DFT results

Ge2Ru3 (space group R-3m, no. 166) by r²SCAN => unit cell volume (hexagonal axes) 212.0 Å³, number of atoms in the cell 15
AuGaSeS (space group C2) by r2SCAN+D3(BJ) => unit cell volume (16 atoms) 391.7 Å³
Cl8Hg2K2Pd (space group C2/m, no. 12) by rVV10 => unit cell volume 682.4 Å³, number of atoms in the cell 26
Cu2O4TlV (space group P-42_1c, no. 114) by r²SCAN => unit cell volume 256.5 Å³, number of atoms in the cell 16, volume per atom 16.03 Å³
GeTe2 (space group I-42d) by PET-OMat-S (machine-learned potential) (remark: doubtful: it relaxed to a cell whose proportions differ from the given one's by over 8%) => unit cell volume 444.9 Å³, number of atoms in the cell 12, volume per atom 37.08 Å³
Mo3NbP4Sr2 (space group P4_2/mcm, no. 132) by PBE => unit cell volume (20 atoms) 402.2 Å³, volume per atom 20.11 Å³
EuCo3Ag2 (space group P6/mmm) by PET-OMat-S (machine-learned potential) => unit cell volume (6 atoms) 102.1 Å³
AgORb (space group I4/mmm, no. 139) by r2SCAN+rVV10 => unit cell volume (Z = 8) 568.3 Å³
Ag2Sn (space group Cmcm, no. 63) by HSE06 => unit cell volume (Z = 4) 244.6 Å³
CdMg4S8Zn3 (space group C2, no. 5) by r²SCAN => unit cell volume 695.7 Å³, number of formula units Z 2
HgSe2Zn (space group R3m, no. 160) by PBEsol => unit cell volume (hexagonal axes) 306.8 Å³, number of formula units Z 3
Ag4Ge (space group P4/nbm) by PBEsol+SOC => unit cell volume (Z = 2) 175.3 Å³
Bi2ClO4Pu (space group P4/mmm, no. 123) by r²SCAN => unit cell volume (Z = 1) 137.5 Å³
BaGa4Se7 (space group Pc, no. 7) by HSE06+D3 => unit cell volume 606.2 Å³, number of formula units Z 2
LaPtSb (space group P6_3mc, no. 186) by r2SCAN+rVV10 => unit cell volume (6 atoms) 150.5 Å³, volume per atom 25.09 Å³
GeNbZr (space group I4/mmm, no. 139) by PET-OMat-S (machine-learned potential) => unit cell volume (Z = 4) 226.2 Å³
CuNaS (space group P-6m2, no. 187) by r²SCAN => unit cell volume 53.79 Å³, number of formula units Z 1
langasite Ba3Fe3NbO14Si2 by r2SCAN+U => unit cell volume 334.4 Å³, number of atoms in the cell 23
Au3KLi2P2 (space group R-3m, no. 166) by AM05 => unit cell volume (hexagonal axes) 501.7 Å³, number of formula units Z 3
MnO4V (space group Cmmm, no. 65) by PET-OMat-S (machine-learned potential) => unit cell volume 120.5 Å³, number of formula units Z 2, volume per atom 10.04 Å³
Ni5O8 (space group C2/m, no. 12) by PET-OMat-S (machine-learned potential) (remark: not the ground state) => unit cell volume (26 atoms) 254.7 Å³
O12PtTi5 (space group F222, no. 22) by r2SCAN+U => unit cell volume 835.9 Å³, number of atoms in the cell 72
BaIr2O5 (space group P-1, no. 2) by r2SCANh => unit cell volume 223.5 Å³, number of atoms in the cell 16
HfO4Ti (space group P-4m2, no. 115) by AM05 => unit cell volume 61.97 Å³, number of atoms in the cell 6, volume per atom 10.33 Å³